Computed values

* TiV2Mo6 in C2/m: r²SCAN 3d-projected local density of states at the Fermi level per eV per titanium atom 0.67, 3d-projected local density of states at the Fermi level per eV per vanadium atom 0.93, 4d-projected local density of states at the Fermi level per eV per molybdenum atom 0.35